First-principles data

At the r²SCAN level, SrZnAsH (space group P3m1) shows a unit cell volume (4 atoms) of 74.20 Å³.

According to r2SCAN+rVV10, Ag2SiS3 (space group P21/c) has a unit cell volume of 502.3 Å³ and a number of formula units Z of 4.